Simulation summary

Ca2H3I [P-3m1] by r2SCAN => theoretical lowest direct energy gap with spin–orbit effects 2.56 eV
CuIrS2 [C2/m] by r2SCAN => theoretical lowest direct energy gap with spin–orbit effects 0.96 eV
Ca2Si8PoO20 [I422] by r2SCAN => theoretical lowest direct energy gap with spin–orbit effects 4.25 eV
RbAuBr2Cl2 [C2/c] by r2SCAN+rVV10 => theoretical lowest direct energy gap with spin–orbit effects 1.68 eV
PbYCuO3 [Cmcm] by r2SCAN => theoretical lowest direct energy gap with spin–orbit effects 2.21 eV
TaOBr2 [C2/m] by r2SCAN+rVV10 => theoretical lowest direct energy gap with spin–orbit effects 1.30 eV
InICl2 [P-1] by r2SCAN+rVV10 => theoretical lowest direct energy gap with spin–orbit effects 2.89 eV
C14H14IN3O3S [P-1] by r2SCAN+rVV10 => theoretical lowest direct energy gap with spin–orbit effects 2.78 eV
Hf2N2Se [Immm] by r2SCAN => theoretical lowest direct energy gap with spin–orbit effects 2.34 eV
PbC4NH5S2 [P-1] by r2SCAN => theoretical lowest direct energy gap with spin–orbit effects 2.29 eV
RbLuHgS3 [Cmcm] by r2SCAN+rVV10 => theoretical lowest direct energy gap with spin–orbit effects 2.30 eV
HfHCl3 [Ima2] by r2SCAN+rVV10 => theoretical lowest direct energy gap with spin–orbit effects 4.29 eV
Tl2SrCl4 [P4_122] by r2SCAN+rVV10 => theoretical lowest direct energy gap with spin–orbit effects 3.70 eV
rhenium tetraphosphide [Pbca] by r2SCAN => theoretical lowest direct energy gap with spin–orbit effects 0.94 eV
SrSnSe3 [Pnma] by r2SCAN+rVV10 => theoretical lowest direct energy gap with spin–orbit effects 0.68 eV
hafnium titanate [I-4m2] by r2SCAN => theoretical lowest direct energy gap with spin–orbit effects 2.90 eV
CaLa2HfO6 [R3] by r2SCAN => theoretical lowest direct energy gap with spin–orbit effects 5.14 eV
Y2HgS4 [Fd-3m] by r2SCAN+rVV10 => theoretical lowest direct energy gap with spin–orbit effects 0.67 eV
LiHfRhSn [F-43m] by r2SCAN => theoretical lowest direct energy gap with spin–orbit effects 1.97 eV
lithium uranyl phosphate [P-1] by r2SCAN => theoretical lowest direct energy gap with spin–orbit effects 2.20 eV
BiGaSe3 [P2_1/m] by r2SCAN+rVV10 => theoretical lowest direct energy gap with spin–orbit effects 0.63 eV
strontium tungstate [P2_1/c] by r2SCAN => theoretical lowest direct energy gap with spin–orbit effects 5.32 eV
C10H16ClN2S4Sb [P-1] by r2SCAN+rVV10 => theoretical lowest direct energy gap with spin–orbit effects 2.92 eV
CaSbF5 [Pbcm] by r2SCAN => theoretical lowest direct energy gap with spin–orbit effects 5.33 eV